Task: estimate the r2SCAN result for monoclinic In$_{4}$Pt$_{2}$Pd$_{3}$ [C2/m, #12].
Answer: R at λ = 450 nm 44 %, R at λ = 550 nm 47 %, R at λ = 633 nm 56 % and R at λ = 650 nm 59 %

Q: What does r2SCAN give for monoclinic TaGaSrO$_{5}$ [C2/c, #15]?
A: The shear modulus G is 51 GPa and the modulus of elasticity is 134 GPa.

Q: What does r2SCAN give for the (100) surface plane of tetragonal V$_{7}$Si [I4/mmm, #139] (6.3 Å film)?
A: The work function Φ is 4.7 eV.

Q: What does r2SCAN give for Al as a dilute alloying solute in hexagonal GaRhTh [P-62m, #189] (remark: it replaces Ga; with a chemical potential of -0.87 eV for the replaced atom)?
A: The impurity solution energy relative to its pure element is -0.86 eV.

Q: What does r2SCAN give for Sc2RhPt [P4/mmm]?
A: The ε$_{2}$ at 3 eV excluding the intraband (Drude) term is 4.9 and the ε$_{2}$ at 5 eV excluding the intraband (Drude) term is 14.

Q: What does r2SCAN give for orthorhombic BiPbO$_{2}$Cl [Cmcm, #63]?
A: The second-order elastic constant C$_{44}$ is 16.0 GPa, the second-order elastic constant C$_{55}$ is 19.1 GPa and the second-order elastic constant C$_{66}$ is 14.2 GPa.

Task: estimate the r2SCAN result for Sc3PdGaAl2Ge2 [Amm2].
Answer: ε$_{2}$ at 3 eV excluding the intraband (Drude) term 16 and ε$_{2}$ at 5 eV excluding the intraband (Drude) term 9.7

Q: What does HSE06 with spin–orbit coupling give for electrons as charge carriers in trigonal WSc$_{2}$O$_{6}$ [P321, #150]?
A: The maximum power factor per unit relaxation time (PF/τ) at 300 K is 4.4 ×10¹⁰ W/(m K² s), the maximum power factor per unit relaxation time (PF/τ) at 600 K is 6.6 ×10¹⁰ W/(m K² s) and the maximum power factor per unit relaxation time (PF/τ) at 900 K is 7.9 ×10¹⁰ W/(m K² s).

Task: estimate the AMSET without the carriers' screening of phonons (r²SCAN's bands fitted to HSE06's, with spin-orbit coupling) result for monoclinic AgCuAsP$_{3}$ [P2$_{1}$/c, #14] (temperature: 600, bands: hse06, carriers: holes, doping: 19).
Answer: Seebeck coefficient calculated with AMSET at 600 K and a hole concentration of 10¹⁹ cm⁻³ 371 uV/K, AMSET best-axis power factor S²σ at optimal hole doping at 600 K 90.4 μW/(cm K²) and thermoelectric power factor (PF) anisotropy ratio, best/worst axis, with hole doping optimized for the best axis (AMSET, T = 600 K) 3.1

Q: What does r²SCAN+rVV10 give for a-Ge$_{35}$S$_{9}$Sb$_{31}$Se$_{25}$ (remark: a learned potential made the glass)?
A: The harmonic lattice specific heat C$_{V}$ at 100 K is 0.204 J g⁻¹ K⁻¹, the harmonic lattice specific heat C$_{V}$ at 150 K is 0.243 J g⁻¹ K⁻¹, the harmonic lattice specific heat C$_{V}$ at 200 K is 0.261 J g⁻¹ K⁻¹, the harmonic lattice specific heat C$_{V}$ at 250 K is 0.271 J g⁻¹ K⁻¹, the harmonic lattice specific heat C$_{V}$ at 300 K is 0.276 J g⁻¹ K⁻¹ and the harmonic lattice specific heat C$_{V}$ at 400 K is 0.282 J g⁻¹ K⁻¹.

Q: What does r²SCAN with spin–orbit coupling give for hole transport in 3R-gallium monoselenide?
A: The maximum power factor per unit relaxation time (PF/τ) at 300 K is 5.3 ×10¹⁰ W/(m K² s), the maximum power factor per unit relaxation time (PF/τ) at 600 K is 13 ×10¹⁰ W/(m K² s) and the maximum power factor per unit relaxation time (PF/τ) at 900 K is 23 ×10¹⁰ W/(m K² s).

Task: estimate the r²SCAN+rVV10 result for orthorhombic titanium nitride fluoride (TiNF) [Pmmn, #59] (at 300 K).
Answer: frequency at 50% cumulative lattice thermal conductivity for 100 nm grains 112 1/cm and frequency at 90% cumulative lattice thermal conductivity for 100 nm grains 380 1/cm

Task: estimate the r²SCAN+rVV10 and r²SCAN result for triclinic GaYBa$_{2}$S$_{5}$ [P-1, #2].
Answer: Fröhlich coupling constant α for electrons 1.96, electron polaron stabilization energy 63 meV, e⁻ polaron eff. mass 0.87 m_0, valence-band Fröhlich constant 2.50, E$_{b}$ (hole polaron) 82 meV and hole-polaron mass m$_{pol}$ 1.7 m_0

Task: estimate the r²SCAN with HSE06 band edges result for Zn on Ge's site in diamond-cubic Ge [Fd-3m] (in the growth that favours it most) (remark: further charges may be stable).
Answer: formation energy for E$_{F}$ in the middle of the band gap 0.67 eV

Task: estimate the r²SCAN with spin–orbit coupling result for hole transport in hexagonal AgLa$_{3}$GeS$_{7}$ [P6$_{3}$, #173].
Answer: thermoelectric power at 600 K and a carrier density of 1e+18 cm⁻³ 687 uV/K, thermoelectric power at 600 K and a carrier density of 1e+19 cm⁻³ 489 uV/K, thermoelectric power at 600 K and a carrier density of 1e+20 cm⁻³ 294 uV/K and thermoelectric power at 600 K and a carrier density of 1e+21 cm⁻³ 112 uV/K

Task: estimate the r2SCAN result for rhombohedral PdNi$_{8}$Sc$_{3}$ [R3m, #160].
Answer: volume 13 A^3/atom

Q: What does r²SCAN+rVV10 give for tetragonal BaTiO$_{3}$(100) with a rhombohedral PdCoO$_{2}$(01-15) overlayer, lattice match 2?
A: The shortest nearest-neighbour distance across the interface is 1.89 Å and the interfacial dipole is 0.394 eV.

Task: estimate the r2SCAN result for monoclinic Sc$_{3}$NTe$_{3}$ [P2$_{1}$/c, #14].
Answer: electron effective mass at 6° from the normal to the ab plane 0.73 m_0, electron effective mass at 6° from the a axis 1.5 m_0 and conduction-band effective mass along b 2.8 m_0

Q: What does r2SCAN give for the (101) surface plane of orthorhombic AlAu$_{2}$Sr [Pnma, #62] (Sr-terminated, with Au beneath)?
A: The directionally averaged tensile surface stress is 0.4 N/m.

Task: estimate the r²SCAN with HSE06 band edges result for Hf on BeTe(001) (remark: this method failed a lab check: a barrier's change between two contacts on one III–V crystal; this method failed a lab check: a barrier's change between two nitrides or other such compounds on Si or Ge).
Answer: E$_{c}$ − E$_{F}$ at the interface 1.02 eV and E$_{F}$ − E$_{v}$ at the interface 1.39 eV

Q: What does r2SCAN give for tetragonal SnTiSe [P4/nmm, #129]?
A: The d ln μ/d ln V of the magnetic moment μ is 11.8 and the bulk modulus −V(∂P/∂V) is 92.3 GPa.

Q: What does r2SCAN give for monoclinic lanthanum orthotantalate?
A: The density is 7.78 g/cm^3, the formation energy ΔE$_{cp}$ relative to the most competing phases is -54 meV/atom and the atomization energy per atom is 7.40 eV atom⁻¹.

Task: estimate the r2SCAN result for monoclinic sodium dihydrogen orthophosphate (NaH$_{2}$PO$_{4}$) [P2$_{1}$/c, #14].
Answer: Pugh's ratio B/G 1.80, longitudinal speed of sound 5.14 km s⁻¹, shear-wave speed c$_{s}$ 2.90 km s⁻¹, Debye velocity 3.23 km s⁻¹, Debye temperature T$_{D}$ 441 K and κ$_{min}$ 1.3 W/m·K

Q: What does HSE06 give for monoclinic Zn$_{4}$SiS$_{6}$ [Cc, #9]?
A: The calculated direct band gap is 2.86 eV and the calculated band gap with SOC is 2.85 eV.